Calculated properties

At the HSE06 + SOC level, CuGeSiP₃ [Cm, monoclinic] shows a undoped conductivity over relaxation time (300 K) of 0.0023 ×10¹⁸ per Ω m s, a undoped conductivity over relaxation time (600 K) of 0.26 ×10¹⁸ per Ω m s and a undoped conductivity over relaxation time (900 K) of 1.6 ×10¹⁸ per Ω m s.
According to r2SCAN+rVV10, Cs₂PbZn₂S₄ [C2/m, monoclinic] has an electron density of states mass of 0.77 m_e, an effective density of conduction states at 300 K of 1.7e+19 per cm³, a distance to the next conduction band of 0.81 eV, a hole mass of 1.3 m_e, a hole density of states mass of 2.2 m_e and an effective density of valence states at 300 K of 8.3e+19 per cm³.
According to r2SCAN+rVV10, NaSrAuHgAs₂ [P2₁/m, monoclinic] has an energy of formation of -0.68 eV/atom.
According to r²SCAN, CuAuS [Cmcm] has a static permittivity of 12.7.